DFT results

formula & symmetry & method & O a-axis RMS displacement at 298 K [Å] & b-axis RMS displacement of O at 298 K [Å] & rms thermal displacement of O atoms parallel to c at 298 K [Å] \\
\hline
Gd4O12Zr3 & P1, no. 1 & r²SCAN & 0.076 & 0.080 & 0.083 \\